DFT results

Calculations on Co₅ScTi₄ in P4/mmm, no. 123 with DFT-r2SCAN yield a total spin moment of 3.84 μB per formula unit.
Calculations on Cr₄S₈Sn in F4̄3m, no. 216 with DFT (LDA) (remark: other calculations of this phase find no net moment) yield a total spin moment of 11.62 μB per formula unit.
Calculations on K₂O₇V₂Zn in P4₂/mnm, no. 136 with r2SCAN+rVV10 yield a total spin moment of 0.00 μB per formula unit.
Calculations on ZnPt2O5 in Pmn21 with DFT-HSE06 yield a total spin moment of 0.00 μB per formula unit.
With r2SCAN-L, we obtain for InMo₃O₉ in P6mm, no. 183 (remark: another spin order may be lower) a total spin moment of 1.00 μB per formula unit.
Calculations on InGa12AlN14 in Pmm2 with DFT-r2SCAN yield a total spin moment of 0.00 μB per formula unit.
Calculations on Sc3TiN4 in R-3m with r2SCAN+rVV10 yield a total spin moment of 0.00 μB per formula unit.
Calculations on CoFe₄Pd₃ in P4/mmm, no. 123 with HISS (remark: another spin order may be lower) yield a total spin moment of 16.11 μB per formula unit.
Calculations on CrN₄Sc₂Ta in P6₃/mmc, no. 194 with DFT-r2SCAN yield a total spin moment of 0.00 μB per formula unit.
With r2SCAN+rVV10, we obtain for Cs2AgVSe4 in Fddd a total spin moment of 0.00 μB per formula unit.
Calculations on As₄Cd₂SiSn in I4̄, no. 82 with DFT-HSE06 yield a total spin moment of 0.00 μB per formula unit.
With DFT-r2SCAN, we obtain for CaNi₂PSi in P4/nmm, no. 129 a total spin moment of 0.00 μB per formula unit.
Calculations on AgCsPt in P6̄m2, no. 187 with DFT-r2SCAN yield a total spin moment of 0.00 μB per formula unit.
With HSE06+D3, we obtain for chalcopyrite AlAs₂Ga a total spin moment of 0.00 μB per formula unit.
Calculations on Co₈LaY₃ in R3m, no. 160 with DFT-r2SCAN yield a total spin moment of 8.09 μB per formula unit.
With r2SCAN+rVV10, we obtain for CrGa₃Te₆ in P3̄1m, no. 162 (remark: the magnetic order is undecided) a total spin moment of 0.00 μB per formula unit.
With DFT-PBE, we obtain for Co₄Fe₅Mn in P4/mmm, no. 123 (remark: another spin order may be lower) a total spin moment of 21.42 μB per formula unit.
With HSEsol, we obtain for AlFeO₄ in I4₁md, no. 109 (remark: not the ground state) a total spin moment of 3.0 μB per formula unit.
With r2SCAN+U, we obtain for K₄NiO₄ in P4₂/nmc, no. 137 a total spin moment of 0.00 μB per formula unit.
Calculations on CsErS₂ in R3̄m, no. 166 with DFT-r2SCAN (remark: other calculations of this phase find no net moment) yield a total spin moment of 3.0 μB per formula unit.
With DFT-PBE, we obtain for Co₂GeNi in Fm3̄m, no. 225 (remark: another spin order may be lower) a total spin moment of 2.72 μB per formula unit.
With DFT-r2SCAN, we obtain for Au₂In₃Mg₃ in Pn3̄m, no. 224 a total spin moment of 0.00 μB per formula unit.
With HSEsol, we obtain for TaTe₄V in P2/m, no. 10 (remark: other calculations of this phase find no net moment) a total spin moment of 1.83 μB per formula unit.
Calculations on PbRa₂ in Pnma, no. 62 with DFT-HSE06 yield a total spin moment of 0.00 μB per formula unit.
With rVV10, we obtain for Br₄KOOs in C2/m, no. 12 (remark: other calculations of this phase find no net moment) a total spin moment of 0.66 μB per formula unit.
With r2SCAN+D4, we obtain for AlIrTe₄ in P2/m, no. 10 a total spin moment of 0.00 μB per formula unit.
Calculations on CuAlSnSe4 in I-4 with DFT-r2SCAN yield a total spin moment of 0.00 μB per formula unit.
With r2SCAN+rVV10, we obtain for RbSn₂Tl₂ in I4/mmm, no. 139 a total spin moment of 0.00 μB per formula unit.
With DFT-r2SCAN, we obtain for Li10BaMg2 in Fmmm a total spin moment of 0.00 μB per formula unit.
Calculations on Sc3SnCN in P-3m1 with DFT-r2SCAN yield a total spin moment of 0.16 μB per formula unit.
Calculations on B₄W in P6₃/mmc, no. 194 with DFT-PBE yield a total spin moment of 0.00 μB per formula unit.
Calculations on B₄CaLuRu₂ in P2₁/m, no. 11 with DFT-r2SCAN yield a total spin moment of 0.00 μB per formula unit.